We ran vdW-DF3-opt2 on NbTe$_{3}$ (space group Cmcm) and found that its unit cell volume (16 atoms) is 420.0 Å³ and its volume per atom is 26.25 Å³.